DFT results

Crystal & Space group & Case & Method & Remark & Result \\
\hline
SbTeS & P-1 & - & SOGGA & - & volume 27.0 Å^3/atom \\
AlBiS₂(112̄0) & #166 & film 7.0 angstroms in thickness & rev-vdW-DF2 & - & conduction band minimum below the vacuum level 4.43 eV \\
SrNiPt & #194 & - & r2SCAN meta-GGA & - & ε″ (interband, 3 eV) 12; ε″ (interband, 5 eV) 5.4 \\
Sn₇GeO₁₆(1 1 0) & #71 & outermost layer 4 O, subsurface Sn₃Ge, from the bulk band edges & HSE06 hybrid DFT & - & surface ionisation energy 9.21 eV \\
low-temperature orthorhombic La₂CuO₄ & - & +2.25% [001]/[100] shear strain & r2SCAN meta-GGA & - & density of electronic states g(E) within roughly 0.4 eV on either side of the Fermi level 0.143 states/eV per atom; ΔE vs. the undeformed cell 2.060 meV/atom; shear stress component 2.142 GPa \\
I41/a NbO2(100) on R3m ZrCl2(0001) & - & - & r2SCAN+rVV10 & - & separation work 0.28 J/m2; shortest nearest-neighbour distance across the interface 2.97 Å; interface dipole barrier 0.06 eV \\
Cs₃AcU₂S₉ & #164 & - & r2SCAN+rVV10 & - & volume 30.5 Å^3/atom \\
diamond (C) & - & defect pair of a substitutional Al dopant and a native C interstitial (Al_C–Cᵢ) & HSE06 hybrid DFT & the host may rearrange around Al_C–C_i(-3) & charge-state transition level (-2/-3) referenced to the VBM 4.72 eV; charge-state transition level (-2/-3) under the CBM 0.58 eV \\